Simulation summary

r²SCAN predicts that Ba4ZnAg2Al (space group Pmm2) (Pmm2 order with 0% unlike pairs) has a DOS within ~0.4 eV of E<sub>F</sub> of 0.800 states/eV per atom and a total energy minus that of the Pmm2 configuration in which 50% of pairs are unlike of -9.828 meV per atom.

vdW-DF3-opt1 gives a neutral Si vacancy (site 2 of 3) in Ta4MoSi3C8 (space group P3m1) (48-atom cell) a DOS within ~0.4 eV of E<sub>F</sub> of 0.388 states/eV per atom.

HISS predicts that Zr<sub>2</sub>PtCo<sub>3</sub>Si<sub>2</sub>Ge<sub>2</sub> (space group Pm) ((2,2) superlattice) has a DOS within ~0.4 eV of E<sub>F</sub> of 0.282 states/eV per atom.

r²SCAN predicts that Fe<sub>10</sub>InSn (space group C2/m) has a DOS within ~0.4 eV of E<sub>F</sub> of 0.627 states/eV per atom, a spin polarisation in the vicinity of the Fermi level of -48.18 % and a largest local magnetic moment (spin contribution) of 2.857 μ_B.

LDA gives Hf<sub>4</sub>RhAu (space group P4/mmm) a DOS within ~0.4 eV of E<sub>F</sub> of 0.595 states/eV per atom.

HSE predicts that Y2Ag2SiGe (space group P-6m2) (1 + 1 superlattice) has a DOS within ~0.4 eV of E<sub>F</sub> of 0.247 states/eV per atom.

GGA-PBEsol gives the point defect Ru<sub>Fe</sub> (3-fold site) in Fe<sub>2</sub>SnBiO<sub>6</sub> (space group R3) (1-in-8 replacement) (remark: not the ground state) a DOS within ~0.4 eV of E<sub>F</sub> of 0.524 states/eV per atom, a spin polarisation in the vicinity of the Fermi level of -82.63 %, a total spin magnetic moment of the cell of 32 μ_B and a largest local magnetic moment (spin contribution) of 3.654 μ_B.

vdW-DF2 predicts that Y2HfP3 (space group I4/mmm) has a DOS within ~0.4 eV of E<sub>F</sub> of 0.293 states/eV per atom.

GGA-PBEsol predicts that V<sub>2</sub>Cr<sub>2</sub>Mo (space group Amm2) has a DOS within ~0.4 eV of E<sub>F</sub> of 0.727 states/eV per atom, a shear modulus (VRH average) of 91.37 GPa, a modulus of elasticity (Hill average) of 243.9 GPa, a maximum phonon frequency at Γ (simulation cell) of 318.6 cm^-1, an excess enthalpy over a mechanical mixture of I4/mmm V<sub>2</sub>Cr<sub>3</sub> and I4/mmm V<sub>2</sub>Mo<sub>3</sub> of 33.49 meV per atom and a polycrystalline Poisson's ratio ν (Hill average) of 0.335.

HSE predicts that MgGa<sub>5</sub>O<sub>8</sub> (space group F-43m) has a DOS within ~0.4 eV of E<sub>F</sub> of 0.074 states/eV per atom.

LDA gives gallium (space group R-3m) (-1.5% (0001) biaxial strain) a DOS within ~0.4 eV of E<sub>F</sub> of 0.261 states/eV per atom.

BEEF-vdW gives the point defect B<sub>N</sub> in Ba<sub>2</sub>CoAgN (space group P4/mmm) (1-in-6 replacement) a DOS within ~0.4 eV of E<sub>F</sub> of 0.574 states/eV per atom.

r2SCAN+D3(BJ) predicts that samarium disulfide (space group P2<sub>1</sub>/c) has a DOS within ~0.4 eV of E<sub>F</sub> of 0.769 states/eV per atom, a spin polarisation in the vicinity of the Fermi level of 83.34 % and a largest local magnetic moment (spin contribution) of 5.057 μ_B.

HSE gives a neutral Hf-on-Ga antisite (next to 4 Ga, 2 Hf and 6 Ti) in HfTi5Ga6 (space group Immm) (36-atom cell) a DOS within ~0.4 eV of E<sub>F</sub> of 0.532 states/eV per atom.

vdW-DF2 gives ScNiLiAl (space group Imm2) a DOS within ~0.4 eV of E<sub>F</sub> of 0.797 states/eV per atom.

HSE gives the neutral point defect Zr<sub>Pt</sub> (next to 6 Al and 3 Zr) in ZrPtAl (space group P-62c) (cell size N<sub>atoms</sub> = 36) (remark: doubtful: the average over energy may be far from the value at the Fermi level itself, and can even change the other way) a DOS within ~0.4 eV of E<sub>F</sub> of 0.375 states/eV per atom.

r²SCAN predicts that FePtPd<sub>3</sub>Ni<sub>3</sub> (space group P-4m2) has a DOS within ~0.4 eV of E<sub>F</sub> of 0.923 states/eV per atom, a spin polarisation in the vicinity of the Fermi level of -65.61 % and a largest local magnetic moment (spin contribution) of 3.436 μ_B.

PBEsol+SOC gives TaNbV<sub>10</sub> (space group C2/m) a DOS within ~0.4 eV of E<sub>F</sub> of 1.562 states/eV per atom and an excess enthalpy over a mechanical mixture of Cmmm NbV<sub>5</sub> and Cmmm TaV<sub>5</sub> of 0.867 meV per atom.

LDA gives Sn<sub>3</sub>Ge<sub>2</sub>Si<sub>7</sub> (space group Cm) (uniaxially strained by +2.4% along [001]) a DOS within ~0.4 eV of E<sub>F</sub> of 0.137 states/eV per atom.

LDA predicts that YCu<sub>4</sub>Al<sub>2</sub> (space group I4/mmm) has a DOS within ~0.4 eV of E<sub>F</sub> of 0.365 states/eV per atom.

r2SCAN+SOC predicts that Ca<sub>2</sub>Ni<sub>12</sub>P<sub>7</sub> (space group P-6) (remark: doubtful: the average over energy may be far from the value at the Fermi level itself, and can even change the other way) has a DOS within ~0.4 eV of E<sub>F</sub> of 0.532 states/eV per atom.

r2SCAN+SOC gives the point defect Te<sub>Se</sub> (3-fold site) in LaZr<sub>4</sub>Se<sub>8</sub> (space group R-3m) (1-in-16 replacement) a DOS within ~0.4 eV of E<sub>F</sub> of 0.430 states/eV per atom.

r²SCAN predicts that the neutral point defect V<sub>Zn</sub> in La<sub>2</sub>PdZn (space group P2<sub>1</sub>/m) (cell size N<sub>atoms</sub> = 32) has a DOS within ~0.4 eV of E<sub>F</sub> of 0.935 states/eV per atom.

GGA-PBEsol predicts that YScCSe (space group P6<sub>3</sub>mc) has a DOS within ~0.4 eV of E<sub>F</sub> of 0.116 states/eV per atom.

BEEF-vdW gives NbRu<sub>3</sub>O<sub>8</sub> (space group C2/m) (external pressure of 20 GPa) a DOS within ~0.4 eV of E<sub>F</sub> of 0.688 states/eV per atom.

N12 predicts that Sc<sub>2</sub>CuAg<sub>2</sub> (space group I4/mmm) has a DOS within ~0.4 eV of E<sub>F</sub> of 0.770 states/eV per atom.

r²SCAN gives TaMo<sub>3</sub>Ru<sub>4</sub>Au<sub>4</sub> (space group Imm2) a DOS within ~0.4 eV of E<sub>F</sub> of 0.667 states/eV per atom and a maximum phonon frequency at Γ (simulation cell) of 238.2 cm^-1.

vdW-DF-cx gives the neutral point defect B<sub>i</sub> in SrYPt<sub>2</sub>P<sub>2</sub> (space group P-3m1) (cell size N<sub>atoms</sub> = 24) a DOS within ~0.4 eV of E<sub>F</sub> of 0.346 states/eV per atom.

HISS predicts that Hf3Zr3TiN7 (space group I4mm) has a DOS within ~0.4 eV of E<sub>F</sub> of 0.277 states/eV per atom.

HSE gives Li substituting for Cu (next to 8 Al, 1 Cu and 5 Ir) in Ir2Ni3Cu3Al8 (space group P4mm) (1 in 6) a DOS within ~0.4 eV of E<sub>F</sub> of 0.251 states/eV per atom.

r²SCAN gives the neutral point defect V<sub>Se</sub> (site 2 of 2) in Y<sub>4</sub>CNSe<sub>2</sub> (space group P2/m) (cell size N<sub>atoms</sub> = 32) a DOS within ~0.4 eV of E<sub>F</sub> of 0.291 states/eV per atom.

MS-PBEl predicts that the point defect In<sub>Sb</sub> in Zr<sub>6</sub>VSb<sub>2</sub> (space group P31m) (1-in-6 replacement) has a DOS within ~0.4 eV of E<sub>F</sub> of 0.891 states/eV per atom.